Calculated properties

calcium indium molybdenum oxide (Ca2InMoO6) (C2/m, No. 12); r2SCAN+U; total magnetic moment per atom: 0.00 μB/atom
La6TeSe2S3 (C2/m, No. 12); r2SCAN+rVV10; stiffness matrix element C11: 174 GPa; stiffness matrix element C12: 24.3 GPa; stiffness matrix element C13: 31.4 GPa; stiffness matrix element C22: 126 GPa; stiffness matrix element C23: 80.0 GPa; stiffness matrix element C33: 119 GPa
AlPaGeO6 (P-31c, No. 163); DFT (r2SCAN); hull distance: 6 meV/atom; cohesive energy E_c: 6.45 eV atom⁻¹; mass density: 7.14 g cm⁻³; heat of formation with spin-orbit effects included: -3.034 eV atom⁻¹
intermetallic IrAgCu3 (Cm, No. 8); DFT (r2SCAN); wavenumber of the lowest-lying optical phonon at the Brillouin zone centre (negative if imaginary): 49.13 cm^-1